calcium vanadium oxide CaVO₂ [R3̄m, No. 166], start: r²SCAN
functional: spin-polarised G₀W₀@r²SCAN (with PBEsol+U's spin-orbit coupling added)
QP gap E_g (G0W0/r2SCAN, with spin-orbit interaction): 2.87 eV
conduction band edge spin splitting (r2SCAN+G0W0 with SOC): 0.00 eV
position of the lowest empty d state relative to the CBM from r²SCAN-based G₀W₀ with spin-orbit coupling: 0.06 eV